First-principles data

We ran r2SCAN meta-GGA on hexagonal Li₂BC [P6̄m2] (spin-orbit: if heavy) and found that its phonon-limited resistivity at room temperature along the most conductive direction (r2SCAN, with any spin-orbit correction) is 6.49 uOhm cm, its maximum-to-minimum directional resistivity ratio from r2SCAN with any spin-orbit coupling correction is 49.29, its phonon-limited resistivity at 77 K from the Ziman formula (r2SCAN, including any spin-orbit correction) is 0.68 uOhm cm, its phonon-limited TCR at room temperature (r2SCAN, including any SOC correction) is 0.452 % per K, its Drude relaxation time at room temperature (r2SCAN, with any spin-orbit correction) is 23.3 fs and its unscreened plasma frequency (r2SCAN, spin-orbit corrected where applicable) is 4.67 eV.

When tetragonal Zr₃Si₂ [P4/mbm] (spin-orbit: if heavy) is calculated with r2SCAN meta-GGA, the phonon-limited resistivity at room temperature along the most conductive direction (r2SCAN, with any spin-orbit correction) is 31.13 uOhm cm, the maximum-to-minimum directional resistivity ratio from r2SCAN with any spin-orbit coupling correction is 1.15, the phonon-limited resistivity at 77 K from the Ziman formula (r2SCAN, including any spin-orbit correction) is 4.18 uOhm cm, the phonon-limited TCR at room temperature (r2SCAN, including any SOC correction) is 0.382 % per K, the Drude relaxation time at room temperature (r2SCAN, with any spin-orbit correction) is 11.4 fs and the unscreened plasma frequency (r2SCAN, spin-orbit corrected where applicable) is 3.54 eV.